Formula, Space group, Theory, CIELAB lightness L*, Colour parameter a*, Colour coordinate b*, Metric chroma C*_ab
As2Te4Zr5, "R-3m, no. 166", r2SCAN+rVV10, 75, 1, 3, 3
PtTiV2, "P4_2/mmc, no. 131", r2SCAN, 85, 0.00, 4, 4
AlLaMg, "P-62m, no. 189", r2SCAN, 84, 0.00, 0.00, 1
RhSc3Si3, "C2/m, no. 12", r2SCAN, 72, 1, -2, 2
LaPt2ScZn2, "P-3m1, no. 164", r2SCAN, 77, 6, 10, 11
Ir3LaSn2, "P6/mmm, no. 191", r2SCAN, 79, 5, 12, 13
AuMg5, "P-62m, no. 189", r2SCAN, 93, 0.00, -1, 1
LaMgPd4Sn2, R-3m, r2SCAN, 73, 10, 10, 15